DFT results

Cs4NiAs2Cl12 in R-3m / DFT-PBEsol (remark: another spin order may be lower) / total spin moment: 2.00 μB per formula unit